Simulation summary

RbClF₂ (R3̄m, #166)
functional: DFT-LDA
remark: doubtful: it includes the strain energy of another functional's geometry
formation energy: -1.88 eV atom⁻¹

calcium gallate (Pna2₁, #33)
functional: r2SCAN meta-GGA
remark: signs depend on the cell's orientation
r13^el: -0.04 pm/V
r23^el: 0.08 pm/V
r42^el: 0.07 pm/V
r33^el: -0.16 pm/V
r51^el: -0.04 pm/V

TaCl3Br (C2/m)
functional: HSE06+D3
theoretical energy gap: 2.17 eV

Co₄La₂Sb₃As (Amm2, #38)
functional: DFT (PBEsol)
near-Fermi-level density of states (DOS, window half-width ≈ 0.2 eV): 0.619 states/eV per atom
spin polarization around the Fermi energy: -30.83 %
largest local magnetic moment (spin contribution): 0.809 μB